CaP2N4 (#9) / r²SCAN / energy above hull: 77 meV/atom / cohesive energy: 4.97 eV/atom / density: 3.22 g/cm³